Calculated properties

PbSi3C4 in No. 25 by r²SCAN+D3(BJ) → volume of the conventional unit cell (8 atoms) 94.66 Å³
C4H2O3 in No. 19 by r²SCAN+rVV10 → volume of the conventional unit cell (36 atoms) 389.5 Å³
TaRuSi in Pnma by PBEsol → volume of the conventional unit cell (12 atoms) 173.4 Å³
CdHg2S3 (cadmium mercury sulfide) in No. 21 by LDA → volume of the conventional unit cell 589.8 Å³, number of atoms in the cell 24
ScCrH2 in Pmmm by PBEsol → volume of the conventional unit cell (4 atoms) 40.01 Å³
rock salt boron monophosphide by rSCAN → volume of the conventional unit cell (Z = 4) 80.24 Å³
Sr2InGe3 (strontium indium germanide) in No. 156 by r²SCAN → volume of the conventional unit cell (Z = 1) 163.3 Å³
BaHN in No. 63 by MACE-MPA-0 (machine-learned potential) → volume of the conventional unit cell 223.8 Å³, number of formula units Z 4
RbZn2(BO3)Cl2 in R32 by r²SCAN+rVV10 → volume of the conventional unit cell (hexagonal axes, 27 atoms) 573.8 Å³
ScNiAs (scandium nickel arsenide) in No. 216 by HSE06 → volume of the conventional unit cell (Z = 4) 193.9 Å³, volume per atom 16.16 Å³
YAgSSe in No. 35 by r²SCAN+SOC → volume of the conventional unit cell 371.0 Å³, number of atoms in the cell 16
AgAu2Sb2 (silver gold antimonide) in No. 139 by PET-MAD-S 1.6 (machine-learned potential) → volume of the conventional unit cell (10 atoms) 230.0 Å³
Mg3ZnS4 (magnesium zinc sulfide) in No. 187 by MACE-MPA-0 (machine-learned potential) → volume of the conventional unit cell 168.5 Å³, number of formula units Z 1
NaInSe2 (sodium indium selenide) in No. 166 by r²SCAN+rVV10 → volume of the conventional unit cell (hexagonal axes) 283.3 Å³, number of formula units Z 3
Zr3PtS3Se5 in No. 156 by r²SCAN+rVV10 → volume of the conventional unit cell 280.7 Å³, number of formula units Z 1
HgSnAs2 in I-42d by LDA → volume of the conventional unit cell (16 atoms) 437.2 Å³, volume per atom 27.32 Å³
Ge2SeS in P21/m by r²SCAN+rVV10 → volume of the conventional unit cell 178.9 Å³, number of formula units Z 2
LiAlSn2S4 (lithium aluminum tin sulfide) in No. 2 by HSE06+D3 → volume of the conventional unit cell 343.4 Å³, number of atoms in the cell 16, volume per atom 21.46 Å³
La15Al16O48 (lanthanum aluminum oxide) in No. 155 by r²SCAN → volume of the conventional unit cell (hexagonal axes) 2605 Å³, number of formula units Z 3
MgCr3HfN5 (magnesium chromium hafnium nitride) in No. 11 by r²SCAN → volume of the conventional unit cell 194.0 Å³, number of formula units Z 2
Bi2SbTe3 in No. 164 by PET-OMat-S+D3(BJ) (machine-learned potential) → volume of the conventional unit cell (Z = 2) 396.2 Å³
Mg4ZrZn5 in P4/mmm by r²SCAN → volume of the conventional unit cell (10 atoms) 174.2 Å³, volume per atom 17.42 Å³
NaLiRaSnSe4 in No. 82 by r²SCAN → volume of the conventional unit cell 471.4 Å³, number of atoms in the cell 16
LuOBr (lutetium oxide bromide) in No. 166 by r²SCAN → volume of the conventional unit cell (hexagonal axes, Z = 6) 370.6 Å³
Li3CuS2 in Ibam by r²SCAN → volume of the conventional unit cell 353.8 Å³, number of atoms in the cell 24, volume per atom 14.74 Å³
ZrTa3Si4 (zirconium tantalum silicide) in No. 25 by MACE-MPA-0 (machine-learned potential) (remark: doubtful: it relaxed to a cell whose proportions differ from the given one's by over 8%) → volume of the conventional unit cell 130.2 Å³, number of atoms in the cell 8
2H-Si0.5Ge0.5 by r²SCAN → volume of the conventional unit cell 85.56 Å³, number of atoms in the cell 4
Na3LiMg4Al2(PO4)6 in C2 by r²SCAN → volume of the conventional unit cell 1563 Å³, number of atoms in the cell 160
ZrSi53 (zirconium silicide) in No. 216 by HSE06 → volume of the conventional unit cell 4411 Å³, number of formula units Z 4
Mg6Rh4ZnCdSi4 in No. 8 by PBEsol → volume of the conventional unit cell 518.4 Å³, number of formula units Z 2, volume per atom 16.20 Å³
rock salt neodymium(III) nitride by PBEsol → volume of the conventional unit cell 123.3 Å³, number of formula units Z 4
RbLiMoO4 (lithium rubidium molybdate) in No. 9 by r²SCAN → volume of the conventional unit cell (Z = 4) 516.0 Å³, volume per atom 18.43 Å³